Simulation summary

Formula  Space group  System  Theory  Remark  Result
rhombohedral GeSi2C2  R3m, rhombohedral  P = 1.5 GPa  rev-vdW-DF2  -  electronic DOS in a window of about ±0.2 eV centered on the Fermi energy 0.218 states/eV per atom
monteponite (cadmium monoxide)  -  under biaxial strain of +0.75% in the (111) plane  DFT (LDA)  doubtful  electronic DOS in a window of about ±0.2 eV centered on the Fermi energy 0.046 states/eV per atom
tetragonal TaNb  P4/nmm, tetragonal  -  DFT (LDA)  -  electronic DOS in a window of about ±0.2 eV centered on the Fermi energy 1.347 states/eV per atom; Fermi-surface average of vF 5.205 10⁵ m/s
orthorhombic InGaNAs  Pmm2, orthorhombic  under biaxial strain of -2% in the (100) plane  DFT (PBEsol)  -  electronic DOS in a window of about ±0.2 eV centered on the Fermi energy 0.186 states/eV per atom; Fermi-surface average of vF 3.946 10⁵ m/s; mean in-plane stress (negative in compression) -2.768 GPa